Calculated properties

At the PET-MAD-S 1.6 (machine-learned potential) level, hexagonal TiWAlC (#187) (+0.5% [11̄00] uniaxial strain) shows an energy relative to the unstrained cell of 0.263 meV/atom and a uniaxial stress, positive in tension of 1.315 GPa. According to SevenNet-l3i5 (machine-learned potential), hexagonal close-packed aluminium (strained +3.6% in shear between [0001] and [112̄0]) has an energy relative to the unstrained cell of 0.895 meV/atom and a shear stress of 0.469 GPa.